[DFT (r2SCAN)] orthorhombic AuCuSc [Cmcm]: net magnetic moment per formula unit = 0.00 μB
[GAM] monoclinic CrNa3H6 [C2/m] (remark: another spin order may be lower): net magnetic moment per formula unit = 3.0 μB